[DFT-r2SCAN] Ge3InN3 [C2/m, #12]: net moment = 0.00 μB per atom
[DFT-r2SCAN] B4VZr [Pbam, #55]: net moment = 0.00 μB per atom
[DFT-r2SCAN] Cu3Nb7O19 [P6_3/m, #176]: net moment = 0.00 μB per atom
[DFT-r2SCAN] HfMnNi6 [P4/mmm, #123]: net moment = 0.73 μB per atom